Computed values

At the r2SCAN level, SrCa2Zn4 [Immm] shows an absolute value of eQV_zz/h at the calcium nucleus of 0.387 MHz and a highest Ca NQR frequency of 0.079 MHz.
At the r2SCAN level, monoclinic CaMgAu4 [C2/m] shows an absolute value of eQV_zz/h at the magnesium nucleus of 0.697 MHz and a highest Mg NQR frequency of 0.192 MHz.
According to r2SCAN+rVV10, tetragonal RaPbBr4 [P4/mmm] has an absolute value of eQV_zz/h at the bromine nucleus of 61.0 MHz and a highest Br NQR frequency of 34.7 MHz.
According to r2SCAN+rVV10, EuAl2Se4 [Cccm] has an absolute value of eQV_zz/h at the aluminum nucleus of 3.11 MHz and a highest Al NQR frequency of 0.915 MHz.
At the r2SCAN level, tetragonal TiCuZn2 [P4/mmm] shows an absolute value of eQV_zz/h at the copper nucleus of 3.13 MHz, a highest Cu NQR frequency of 1.56 MHz, a main component V_zz of the EFG tensor at Zn of -1.96 ×10²¹ V/m², a Zn-site field-gradient asymmetry parameter of 0.00, an absolute value of eQV_zz/h at the zinc nucleus of 5.79 MHz and a highest Zn NQR frequency of 1.74 MHz.
At the r2SCAN+rVV10 level, orthorhombic Ba2ZnHfTe5 [Cmc21] shows an absolute value of eQV_zz/h at the hafnium nucleus of 1076 MHz and a highest Hf NQR frequency of 230 MHz.
According to r2SCAN, monoclinic Sr2AlUS6 [P21/c] has an absolute value of eQV_zz/h at the aluminum nucleus of 1.66 MHz and a highest Al NQR frequency of 0.479 MHz.
At the r2SCAN level, triclinic KSbBrF3 [P-1] shows an absolute value of eQV_zz/h at the antimony nucleus of 392 MHz, a highest Sb NQR frequency of 115 MHz, a main component V_zz of the EFG tensor at Br of -9.31 ×10²¹ V/m², a Br-site field-gradient asymmetry parameter of 0.48, an absolute value of eQV_zz/h at the bromine nucleus of 69.5 MHz and a highest Br NQR frequency of 36.1 MHz.
According to r2SCAN, Na3AsS3 [P213] has an absolute value of eQV_zz/h at the sulfur nucleus of 27.1 MHz and a highest S NQR frequency of 13.6 MHz.
According to r2SCAN+rVV10, BaAu2GeSe2S2 [C2] has an absolute value of eQV_zz/h at the germanium nucleus of 1.67 MHz, a highest Ge NQR frequency of 0.275 MHz, a main component V_zz of the EFG tensor at Se of -28.8 ×10²¹ V/m², a Se-site field-gradient asymmetry parameter of 0.87, a main component V_zz of the EFG tensor at S of -12.5 ×10²¹ V/m² and a S-site field-gradient asymmetry parameter of 0.90.
At the r2SCAN level, tetragonal ScPt9Al2 [P4/mmm] shows an absolute value of eQV_zz/h at the aluminum nucleus of 0.262 MHz and a highest Al NQR frequency of 0.079 MHz.
At the r2SCAN+U+rVV10 level, monoclinic C4H9Li2MoNO9 [C2/m] shows an absolute value of eQV_zz/h at the nitrogen nucleus of 3.49 MHz and a highest N NQR frequency of 2.99 MHz.